Computed values

HSEsol run on Al2(CN2)3 (space group R-3c) finished: cell volume V (hexagonal axes, Z = 6) = 691.0 Å³, volume per atom = 10.47 Å³
r2SCAN+SOC run on La2YTi (space group Pmmm) finished: cell volume V (Z = 1) = 121.2 Å³, volume per atom = 30.30 Å³
r2SCAN+rVV10 run on Tl6HgO4 (space group P-3m1) finished: cell volume V = 246.2 Å³, number of atoms in the cell = 11, volume per atom = 22.38 Å³
r²SCAN run on Lu3Co4B14 (space group Cmmm) finished: cell volume V = 366.7 Å³, number of atoms in the cell = 42